Calculated properties

Within hybrid DFT (HSE06), Eu₃(SeO₃)₂Cl₂ (space group C2) is found to have a calculated band gap Eg of 2.48 eV.
Within hybrid DFT (HSE06), TaWN (space group P4/nmm) is found to have a calculated band gap Eg of 0.00 eV.
Within hybrid DFT (HSE06), Ba₂GeO₄ (space group P2₁/m) is found to have a calculated band gap Eg of 5.59 eV.
CsScMnI₆ (space group P312) (+3% biaxial strain in the (0001) plane, other dimensions held) was studied in DFT (LDA), where its calculated band gap Eg equals 1.59 eV.
ZrS₂ (space group P6₃mc) (+3% uniaxial strain along [11-20], other dimensions held) was studied in rVV10, where its calculated band gap Eg equals 0.97 eV. Experimentally, unstrained ZrS2 (P-3m1) has a band gap of 1.82 eV.
MoB3 (space group R-3m) was studied in DFT-PBEsol, where its calculated band gap Eg equals 0.00 eV.
Within DFT (r2SCAN), the BaNiGa₂(001) surface (space group Cmcm) (7.1 Å film) is found to have a calculated band gap Eg of 0.00 eV.
Al₅P₄Sb (space group I-4) (-4.5% biaxial strain in the (001) plane, other dimensions held) was studied in hybrid DFT (HSE06), where its calculated band gap Eg equals 1.70 eV.